{"formula": "NaMnGe2O6", "sg": "C2/c, #15", "xc": "r2SCAN", "unit cell volume (40 atoms) [Å³]": 464.0, "volume per atom [Å³]": 11.60}
{"formula": "Pb3Si", "sg": "P3m1, #156", "xc": "PET-MAD-S 1.6 (machine-learned potential)", "conventional cell volume [Å³]": 285.7, "number of formula units Z": 2}
{"formula": "UCo5Si3", "sg": "P4/mmm", "xc": "MACE-MPA-0 (machine-learned potential)", "volume of the unit cell (9 atoms) [Å³]": 115.0}
{"formula": "Ba2BiNbO6", "sg": "P4/mmm, #123", "xc": "WC", "unit cell volume [Å³]": 158.2, "number of formula units Z": 1, "volume per atom [Å³]": 15.82}